DFT results

We ran TM on rhombohedral AlIn2LaO6 (R-3, no. 148) and found that its formation enthalpy is -2.4 eV per atom. When Rb2Ni(SO4)2·6H2O (P21/c) is calculated with r²SCAN+U (remark: without LO-TO splitting), the highest phonon wavenumber at q = 0 (without LO–TO splitting) is 3481 1/cm. We ran GGA-PBEsol on Ca6SeTe3S2 (C2) and found that its bulk modulus B is 47 GPa. We ran r²SCAN+rVV10 on monoclinic AlBr7Se (Pc, no. 7) and found that its mean Bader effective charge Q_B of Al is 2.36 e, its mean Bader effective charge Q_B of Se is 0.80 e and its mean Bader effective charge Q_B of Br is -0.45 e. When Y3Zn9Si2 (Immm) is calculated with r²SCAN, the ħω_p (intraband, unscreened) is 3.91 eV, the minimum principal-axis bare plasma energy ħω_p,min is 3.36 eV, the lowest plasmon frequency is 14.06 eV, the fraction of incident sunlight absorbed by an opaque specimen is 39 %, the visible light transmittance of a 10 nm film is 19 % and the spectral width of the hyperbolic regime is 0.00 eV. When germanium substitution for gallium at the NiAl(001)/GaAs(001) interface (incorporated dose: 1.56x10^14 at/cm2) is calculated with HSE (remark: an idealized interface; the same calculation in r2SCAN failed its lab check on Si and Ge), the Schottky barrier height for electrons, φ_Bn is 0.31 eV and the valence-band Schottky barrier is 1.04 eV. When cubic K3S4Sb (I-43m, no. 217) is calculated with r²SCAN and r²SCAN+rVV10, the optical dielectric constant is 3.80, the ionic permittivity is 3.55, the refractive index n is 1.95, the double refraction is 0.000, the optical reflectivity at photon energies below E_g is 0.104 and the electronic polarizability α_e is 25.8 Å³ per formula unit. We ran r²SCAN with HSE06 band edges on O vacancy in AuSbO3 (C2/m) (site 4i at 0.45 0 0.68, in equilibrium with the phases into which the crystal would decompose) (remark: The perfect crystal gains by a distortion that a defect or a carrier set off in another calculation, so it is probably unstable at 0 K, and these numbers are for the undistorted form) and found that its defect formation energy E^f for a mid-gap Fermi level is 2.82 eV. We ran r²SCAN on the N 1s core level of β-N4Si3 (P63/m, no. 176) (reference: TiN, in space group 225) and found that its E_B measured from E_VBM is 396.43 eV, its binding energy shift ΔE_B is -0.74 eV, its initial-state CLS is -2.65 eV and its final-state contribution to the CLS is 1.91 eV. When rhombohedral CrInO3 (R-3, no. 148) (300 K) is calculated with r²SCAN+U, the phonon thermal conductivity (κ_ph) is 15 W m-1 K-1, the lattice thermal conductivity κ_pure of isotopically pure material is 15 W m-1 K-1, the κ_ph with boundary scattering for 100 nm grains is 7.1 W m-1 K-1, the phonon thermal diffusivity is 5.5 mm²/s, the volumetric specific heat at constant volume is 2.78 MJ/(m³ K) and the anharmonic phonon linewidth as a percentage of phonon frequency (weighted by heat capacity) is 1.1. We ran r²SCAN on Cu2V2O7 (Fdd2) and found that its vibrational Helmholtz free energy at 50 K is 71 meV per atom, its vibrational Helmholtz free energy at 100 K is 69 meV per atom, its vibrational Helmholtz free energy at 200 K is 58 meV per atom, its vibrational Helmholtz free energy at 298 K is 39 meV per atom, its vibrational Helmholtz free energy at 600 K is -51 meV per atom and its vibrational Helmholtz free energy at 1000 K is -226 meV per atom. When monoclinic Hf3S8Sr2 (C2/m, no. 12) (at 6 GPa) is calculated with GGA-PBEsol, the total (electronic + ionic) dielectric constant is 19. When Ba2BiAt (R-3m) is calculated with r²SCAN+rVV10, the occupation n_5p per Ba atom is 6.0, the centroid of the occupied Ba 5p PDOS (E_VBM = 0) is -13.45 eV, the occupation n_6s per Bi atom is 1.8, the centroid of the occupied Bi 6s PDOS (E_VBM = 0) is -8.97 eV, the occupation n_6p per Bi atom is 5.0 and the centroid of the occupied Bi 6p PDOS (E_VBM = 0) is -0.45 eV. We ran anisotropic Eliashberg theory in r²SCAN on tetragonal AsTeZr (P4/nmm, no. 129) (remark: relaxed again to a c axis 7% longer than its try's) and found that its anisotropic Eliashberg T_c (r2SCAN) is 0.0 K. When triclinic AgBSe2 (P-1, no. 2) is calculated with r²SCAN + SOC (remark: The undoped crystal's own electrons and holes change the coefficient by 10 μV/K or more up to 10¹⁸ per cm³ at 900 K, and the second set's often at heavier doping and lower temperature too. Those values hang on the gap, and on giving electrons and holes the same relaxation time. r2SCAN usually makes a gap too narrow. HSE06 gives these bands a gap of 1.67 eV), the S_undoped(600 K) is -330 uV/K and the S_undoped(900 K) is -215 uV/K. We ran r²SCAN with HSE06 band edges on a Be3Zr gate electrode on a-HfO2 (remark: a learned potential made the glass; doubtful) and found that its φ_Bp is 4.27 eV.